r²SCAN run on Sr2MgN2 in I4/mmm, No. 139 finished: V/N = 20.1 A^3/atom
N12-SX run on FrScSe2 in P63/mmc, (11-20) surface, 6.0 Å film finished: CBM depth below vacuum = 1.87 eV
SG4 run on RbInBiH in P3m1, No. 156 (remark: without LO-TO splitting) finished: highest Γ-point phonon frequency = 1362 cm^-1
GGA-PBEsol run on gamma-CuI in F-43m, at 2 GPa finished: ν_VRH = 0.380, aggregate compressional wave velocity V_P = 3.619 km/s, v_t (polycrystal) = 1.595 km/s, θ_D from the mean sound velocity = 183.1 K [measured: CuI (zincblende, F-43m) at ambient pressure: longitudinal speed of sound 2.797 km/s (single crystal, 300 K, Hill average of single-crystal constants, ultrasonic pulse), Debye temperature 181 K]
HSE06+SOC run on GeNb2O6 in Cc, No. 9, conduction-band electrons finished: maximum power factor divided by relaxation time at 300 K = 16 ×10¹⁰ W/(m K² s), maximum power factor divided by relaxation time at 600 K = 21 ×10¹⁰ W/(m K² s), maximum power factor divided by relaxation time at 900 K = 24 ×10¹⁰ W/(m K² s)
rVV10 run on AsNbO4 in P-1, sheet, 2 layers finished: energy of cleavage = 0.36 J/m²
r²SCAN run on Gd2Si2O7 (gadolinium disilicate) in Pnma, No. 62, (100)-oriented surface, Si termination above 2 O finished: surface relaxation Δz of the outer Si atoms (relative to the slab center, outward positive) = -0.41 angstrom
r²SCAN run on W5RuIr4 in P4/mmm, No. 123 finished: interband ε_2 at 3 eV = 23, interband ε_2 at 5 eV = 15
r²SCAN run on NbRh3Ga2 in P4/mmm finished: bulk elastic modulus = 226 GPa
r²SCAN+SOC run on Ba2Ca3Bi4 in P21/c, No. 14, valence-band holes (remark: The undoped crystal's own electrons and holes change the coefficient by 10 μV/K or more up to 10¹⁸ per cm³ at 300 K, up to 10¹⁹ at 600 K and up to 10²⁰ at 900 K, and the second set's often at heavier doping and lower temperature too. Those values hang on the gap, and on giving electrons and holes the same relaxation time. r2SCAN usually makes a gap too narrow. HSE06 gives these bands a gap of 0.31 eV) finished: thermopower at 300 K for a doping level of 1e+18 cm⁻³ = 408 uV/K, thermopower at 300 K for a doping level of 1e+19 cm⁻³ = 279 uV/K, thermopower at 300 K for a doping level of 1e+20 cm⁻³ = 116 uV/K, thermopower at 300 K for a doping level of 1e+21 cm⁻³ = 12 uV/K
r²SCAN run on V4MoSn in P4/mmm, No. 123 finished: Sn 5p PDOS per atom integrated over occupied states = 3.0, centroid of the occupied Sn 5p PDOS (E_F = 0) = -4.04 eV
r²SCAN run on Ho5Rh3 in P63/mcm, No. 193 finished: bare intraband plasma frequency ħω_p = 2.46 eV, lowest principal unscreened plasma frequency = 2.23 eV, energy of the lowest plasmon mode = 11.30 eV, negative of the ratio of the real to the imaginary part of the permittivity at 633 nm = 0.05, opaque-surface solar absorptance α_sol = 42 %, T_vis of a 10 nm film = 25 %
r²SCAN+rVV10 run on Sr(H2PO2)2 (strontium phosphinate) in C2/c, No. 15, temperature: 300 K finished: κ_ph = 2.9 W m⁻¹ K⁻¹, phonon thermal conductivity of the isotopically pure crystal = 2.9 W m⁻¹ K⁻¹, lattice thermal conductivity at a crystallite size of 100 nm = 2.3 W m⁻¹ K⁻¹, isochoric volumetric heat capacity = 1.83 MJ/(m³ K)
r²SCAN+SOC run on LaPdGa5 in P4/mmm, No. 123, Sr_La, 1 out of 4 finished: DOS within ~0.4 eV of E_F = 0.378 states/eV per atom
GGA-PBEsol run on La2Ag4ZnIn3 in Amm2, No. 38, shear strain of +6.75% between the [100] and [010] directions finished: lowest Γ-point phonon frequency excluding acoustic modes (imaginary reported as negative) = 12.34 cm^-1
r²SCAN+SOC run on WCoB in Pnma, No. 62, valence-band holes (remark: The undoped crystal's own electrons and holes change the coefficient by 10 μV/K or more up to 10²¹ per cm³ at 300 K, up to 10²¹ at 600 K and up to 10²¹ at 900 K, and the second set's often at heavier doping and lower temperature too. Those values, of which some even have their sign reversed, hang on the overlap, and on giving electrons and holes the same relaxation time. r2SCAN can close a real gap. HSE06 gives these bands no gap) finished: thermopower at 900 K for a doping level of 1e+18 cm⁻³ = -11 uV/K, thermopower at 900 K for a doping level of 1e+19 cm⁻³ = -11 uV/K, thermopower at 900 K for a doping level of 1e+20 cm⁻³ = -10 uV/K, thermopower at 900 K for a doping level of 1e+21 cm⁻³ = 0 uV/K
HSE run on chalcopyrite In0.5Al0.5As in I-42d, No. 122, Mg_In finished: (0/-1) acceptor level above the valence band = 0.04 eV, (0/-1) acceptor level below the conduction band = 1.60 eV
r²SCAN run on Pd5AuAl in P4/mmm, No. 123 finished: absorptive part ε_2 of the interband dielectric function averaged from 800 to 2500 nm = 27
r²SCAN shifted to the HSE06 gap run on GdAuO3 in Pbcm finished: long-wavelength refractive index = 2.27, electronic contribution to the dielectric constant = 5.18, refractive index at a wavelength of 589 nm = 2.36, long-wavelength Δn = 0.297, double refraction for 589 nm light = 0.345, Abbe no. = 20
r²SCAN+rVV10 run on InTeAt in P21/c finished: main component V_zz of the EFG tensor at In = 3.85 ×10²¹ V/m², η_Q(In) = 0.83, magnitude of C_Q(In) = 71.8 MHz, highest nuclear quadrupole resonance frequency of indium = 11.3 MHz, main component V_zz of the EFG tensor at Te = -16.0 ×10²¹ V/m², η_Q(Te) = 0.61
HSE run on Mg2V2O7 in P-1, interstitial H finished: zero-phonon line for hole capture in charge state 0 = 2.55 eV, Franck–Condon relaxation energy on hole trapping by the 0 charge state = 1.22 eV, avg. phonon energy (h⁺ capture at q = 0) = 82 meV, Huang–Rhys factor S (lower bound, hole capture, q = 0) = 14.9, classical barrier height E_b for nonradiative h⁺ capture at q = 0 = 0.36 eV, photoluminescence peak energy for radiative recombination of a valence-band hole with the defect in charge state 0 = 1.33 eV
the RPA on formation and cohesion (on r²SCAN's orbitals) run on Ti2GaC MAX phase in P63/mmc, No. 194 (remark: from hcp Ti) finished: formation energy from exact exchange plus RPA correlation (EXX+RPA) = -0.80 eV atom⁻¹
r²SCAN run on YRu2Ga2 in I4/mmm, No. 139 finished: Y 4d PDOS per atom integrated over occupied states = 1.9, centroid of the occupied Y 4d PDOS (E_F = 0) = -2.48 eV, Ru 4d PDOS per atom integrated over occupied states = 7.4, centroid of the occupied Ru 4d PDOS (E_F = 0) = -2.26 eV, Ga 4s PDOS per atom integrated over occupied states = 1.1, centroid of the occupied Ga 4s PDOS (E_F = 0) = -7.04 eV
r²SCAN+rVV10 run on quadruple perovskite Cs4Bi2CdCl12 finished: VBM-referenced center of mass of the occupied Cd 4d partial DOS = -7.19 eV, Cl 3p PDOS per atom integrated over occupied states = 5.6, VBM-referenced center of mass of the occupied Cl 3p partial DOS = -1.79 eV
r²SCAN+rVV10 run on Na2UNp2S6 in C2/m, No. 12 finished: NN U–S separation = 2.73 angstrom, NN Np–S separation = 2.79 angstrom, NN Na–S separation = 2.91 angstrom
r²SCAN run on Sc4MgAg in P4/mmm, No. 123 (remark: metallic, and in good metals electrons carry most of the heat) finished: bulk modulus divided by modulus of rigidity = 1.91, longitudinal sound velocity = 5.18 km/s, shear wave velocity = 2.88 km/s, average sound speed v_avg = 3.21 km/s, θ_Debye = 336 K, κ_L,min = 0.76 W m⁻¹ K⁻¹
r²SCAN run on Rb2NaCo(CN)6 in P21/c, No. 14 finished: elastic tensor component C44 = 8.2 GPa, elastic tensor component C55 = 5.7 GPa, elastic tensor component C66 = 11.1 GPa, elastic tensor component C15 = -0.1 GPa, elastic tensor component C25 = 0.9 GPa, elastic tensor component C35 = 0.1 GPa
r²SCAN with HSE06 band edges run on AgBiCr2O8 in I-4, No. 82, Bi_Ag (remark: further charges may be stable; By its imaginary polar vibration the perfect crystal would distort at 0 K, and these numbers are for the undistorted form) finished: number of singly occupied orbitals in the +2 charge state = 0.00, number of singly occupied orbitals in the +1 charge state = 1
r²SCAN run on α-TiPd finished: Ti 3d PDOS at E_F (states/eV/Ti atom) = 1.34, Pd 4d PDOS at E_F (states/eV/Pd atom) = 0.20
r²SCAN+U, scaled to measurement run on CaRh2O4 in Pnma, No. 62 finished: E_em(Mn²⁺) from r²SCAN+U = 2.30 eV
r²SCAN+rVV10 run on Rb2VSe2S in C2/m, No. 12 finished: S 3p PDOS per atom integrated over occupied states = 4.7, VBM-referenced center of mass of the occupied S 3p partial DOS = -3.35 eV
r²SCAN+U run on LiMnTiO4 in P4322, No. 95 finished: mass per unit volume = 3.89 g/cm^3, E_hull (compound itself excluded from the hull) = 25 meV/atom